Simulation summary

Ca4Bi3SbSe8F4 in I4mm was studied in SevenNet-l3i5+D3(BJ) (machine-learned potential), where its GH equals 18.87 GPa, its Hill-averaged Young's modulus equals 51.02 GPa, its largest normal-mode wavenumber at the simulation cell's Brillouin-zone center equals 327.1 cm⁻¹, its ΔE_mix vs. P4/nmm CaBiSe₂F and P4/nmm CaSbSe₂F equals 1.185 meV atom⁻¹, its VRH Poisson's ratio equals 0.352 and its polycrystalline P-wave velocity equals 3.765 km s⁻¹.
triclinic Hf₂Nb₅VS₁₂ in P1 was studied in MACE-MPA-0 (machine-learned potential), where its GH equals 29.16 GPa, its Hill-averaged Young's modulus equals 72.49 GPa, its largest normal-mode wavenumber at the simulation cell's Brillouin-zone center equals 364.4 cm⁻¹, its VRH Poisson's ratio equals 0.243, its polycrystalline P-wave velocity equals 4.165 km s⁻¹ and its transverse wave speed cT in a polycrystalline solid equals 2.427 km s⁻¹.
Ti4SiC2As in P-6m2 was studied in PET-OMat-S (machine-learned potential), where its GH equals 96.92 GPa, its Hill-averaged Young's modulus equals 242.9 GPa, its elastic modulus C11 equals 251.3 GPa, its elastic modulus C12 equals 101.1 GPa, its elastic modulus C13 equals 117.1 GPa and its elastic modulus C33 equals 316.3 GPa.
tetragonal Pb₂Sn₂SeS₃ in I4/mmm was studied in PET-MAD-S 1.6 (machine-learned potential), where its GH equals 26.73 GPa, its Hill-averaged Young's modulus equals 68.88 GPa, its elastic modulus C11 equals 127.5 GPa, its elastic modulus C12 equals 18.83 GPa, its elastic modulus C13 equals 17.35 GPa and its elastic modulus C33 equals 125.9 GPa.
Within MACE-MPA-0 (machine-learned potential), monoclinic Y₂GaSnGe in Cm is found to have a GH of 33.73 GPa, a Hill-averaged Young's modulus of 86.73 GPa, a ΔE_mix vs. Immm Y₂GaGe₂ and Immm Y₂GaSn₂ of 17.43 meV atom⁻¹, a VRH Poisson's ratio of 0.286, a polycrystalline P-wave velocity of 4.297 km s⁻¹ and a transverse wave speed cT in a polycrystalline solid of 2.354 km s⁻¹.
cubic MgTaRu₂ in Fm-3m was studied in MACE-MPA-0 (machine-learned potential), where its GH equals 101.7 GPa, its Hill-averaged Young's modulus equals 263.6 GPa, its elastic modulus C11 equals 388.6 GPa, its elastic modulus C12 equals 128.9 GPa, its elastic modulus C44 equals 86.29 GPa and its VRH Poisson's ratio equals 0.296.
orthorhombic WAs in Pnma (at the lattice parameters of WP) was studied in CHGNet 0.3.0 (machine-learned potential), where its GH equals 55.72 GPa, its Hill-averaged Young's modulus equals 160.1 GPa, its VRH Poisson's ratio equals 0.436, its polycrystalline P-wave velocity equals 5.804 km s⁻¹, its transverse wave speed cT in a polycrystalline solid equals 1.952 km s⁻¹ and its θD from elastic constants equals 269.9 K.
orthorhombic Ta₄Mn₃Fe in Pmmm was studied in PET-OMat-S (machine-learned potential), where its GH equals 98.54 GPa, its Hill-averaged Young's modulus equals 257.3 GPa, its largest normal-mode wavenumber at the simulation cell's Brillouin-zone center equals 269.1 cm⁻¹, its VRH Poisson's ratio equals 0.306, its polycrystalline P-wave velocity equals 5.075 km s⁻¹ and its transverse wave speed cT in a polycrystalline solid equals 2.685 km s⁻¹.
orthorhombic CoNi₇ in Cmmm was studied in EAM (force field), where its GH equals 82.95 GPa, its Hill-averaged Young's modulus equals 215.7 GPa, its largest normal-mode wavenumber at the simulation cell's Brillouin-zone center equals 321.0 cm⁻¹, its VRH Poisson's ratio equals 0.300, its polycrystalline P-wave velocity equals 5.706 km s⁻¹ and its transverse wave speed cT in a polycrystalline solid equals 3.049 km s⁻¹.
Within MACE-MPA-0 (machine-learned potential), orthorhombic ScZr₃ in Pmm2 is found to have a GH of 40.79 GPa, a Hill-averaged Young's modulus of 104.7 GPa, a VRH Poisson's ratio of 0.283, a polycrystalline P-wave velocity of 4.868 km s⁻¹, a transverse wave speed cT in a polycrystalline solid of 2.678 km s⁻¹ and a θD from elastic constants of 311.3 K.
Within PET-OMAD-S (machine-learned potential), BaIn6Si2 in P4/mmm is found to have a GH of 8.10 GPa, a Hill-averaged Young's modulus of 22.87 GPa, an elastic modulus C11 of 49.26 GPa, an elastic modulus C12 of 42.17 GPa, an elastic modulus C13 of 39.18 GPa and an elastic modulus C33 of 48.24 GPa.
Within Stillinger-Weber (force field), rhombohedral Cd₃Zn₂Se₄Te in R3m is found to have a GH of 27.98 GPa, a Hill-averaged Young's modulus of 72.33 GPa, an elastic modulus C11 of 101.8 GPa, an elastic modulus C12 of 41.21 GPa, an elastic modulus C13 of 35.10 GPa and an elastic modulus C33 of 97.13 GPa.